First-principles data

| Compound | Symmetry | Functional | Bulk modulus [GPa] |
|---|---|---|---|
| tetragonal BiAgPd6 | No. 123 | r2SCAN meta-GGA | 152 |
| triclinic Cu5O12As2 | No. 2 | r2SCAN meta-GGA | 73 |